{"compound": "tetragonal ordered Zn2Se0.5S0.5Po", "space_group": "#82", "system": "+3% uniaxial strain along [110]", "method": "GAM", "strain energy E_s [meV per atom]": 3.630, "uniaxial stress (tension positive) [GPa]": 1.418}
{"compound": "tetragonal Ba4Hf3O10", "space_group": "#139", "system": "+0.75% shear strain between [100] and [001]", "method": "r2SCAN", "strain energy E_s [meV per atom]": 0.174, "shear component of the stress tensor [GPa]": 0.480}
{"compound": "tetragonal TiTa4Fe5", "space_group": "#123", "system": "+2.4% biaxial strain in the (001) plane, other dimensions held", "method": "PET-OMat-S (machine-learned potential)", "strain energy E_s [meV per atom]": 21.10, "mean in-plane stress (negative in compression) [GPa]": 9.691}
{"compound": "triclinic SnPbGe2Si8", "space_group": "#1", "system": "+1.2% biaxial strain in the (010) plane", "method": "PBEsol", "strain energy E_s [meV per atom]": 3.140, "mean in-plane stress (negative in compression) [GPa]": 1.817}
{"compound": "trigonal BeCd2Te3", "space_group": "#156", "system": "+1.2% biaxial strain in the (0001) plane", "method": "r2SCAN", "strain energy E_s [meV per atom]": 2.064, "mean in-plane stress (negative in compression) [GPa]": 0.874}
{"compound": "rock-salt strontium monoxide", "space_group": "#225", "system": "-2.4% uniaxial strain along [111]", "method": "rigid-ion Morse (force field)", "strain energy E_s [meV per atom]": 2.242, "uniaxial stress (tension positive) [GPa]": -1.699}
{"compound": "orthorhombic ordered AlAs0.8Sb0.2", "space_group": "#44", "system": "+3.6% biaxial strain in the (001) plane, other dimensions held", "method": "PET-MAD-S 1.6 (machine-learned potential)", "strain energy E_s [meV per atom]": 26.16, "mean in-plane stress (negative in compression) [GPa]": 4.511}
{"compound": "orthorhombic AgSbSe", "space_group": "#62", "system": "-1.6% uniaxial strain along [001]", "method": "SG4", "strain energy E_s [meV per atom]": 0.514, "uniaxial stress (tension positive) [GPa]": -0.354}
{"compound": "tetragonal In2BP3", "space_group": "#119", "system": "+1.5% uniaxial strain along [001]", "method": "SOGGA", "strain energy E_s [meV per atom]": 1.496, "uniaxial stress (tension positive) [GPa]": 1.675}
{"compound": "trigonal AlSnTe3", "space_group": "#162", "system": "+2% biaxial strain in the (0001) plane", "method": "r2SCAN+rVV10", "strain energy E_s [meV per atom]": 8.542, "mean in-plane stress (negative in compression) [GPa]": 2.042}
{"compound": "orthorhombic In5GaP4Sb2", "space_group": "#21", "system": "+1% uniaxial strain along [010]", "method": "PBEsol", "strain energy E_s [meV per atom]": 0.433, "uniaxial stress (tension positive) [GPa]": 0.519}
{"compound": "PtAu3", "space_group": "C2/m", "system": "+2.4% biaxial strain in the (001) plane, other dimensions held", "method": "EAM (force field)", "strain energy E_s [meV per atom]": 22.04, "mean in-plane stress (negative in compression) [GPa]": 7.037}